Calculated properties

Calculations on ZrNbAl in Pmmm with DFT-r2SCAN yield a V/N of 18.7 Å^3/atom. Calculations on Hf4TiRh3 in #47 with DFT-r2SCAN yield a V/N of 17.7 Å^3/atom. Calculations on Sc3AlC4 in #71 with DFT-r2SCAN yield a V/N of 11.6 Å^3/atom. Calculations on Nb2CuCS2 in P3m1 (at 10 GPa) with SevenNet-0 (machine-learned potential) yield a V/N of 14.0 Å^3/atom.